Task: estimate the PET-OMAD-S (machine-learned potential) result for In2Al3P5 [I-4m2].
Answer: energy of formation -0.41 eV per atom

Q: What does r2SCAN+rVV10 give for CuCsBrCl [Cmcm, no. 63]?
A: The energy above hull is 20 meV/atom, the cohesive energy is 3.28 eV/atom and the density is 4.41 g/cm³.

Q: What does DFT (PBEsol) give for Sc5P4Se [Immm]?
A: The energy of formation is -1.62 eV per atom.

Q: What does DFT (r2SCAN) give for SnTaNi2 [P6_3/mmc, no. 194]?
A: The interband ε2 (0.5 eV) is 18, the interband ε2 (0.75 eV) is 13, the interband ε2 (1 eV) is 28, the interband ε2 (1.25 eV) is 23, the interband ε2 (1.5 eV) is 22 and the interband ε2 (2 eV) is 18.